Calculated properties

PrNi (Cmcm) | BEEF-vdW, with its ensemble's spread | heat of formation -0.33 eV atom⁻¹ [measured: formation enthalpy = -56.2 kJ/mol (298 K, high temperature calorimetry)]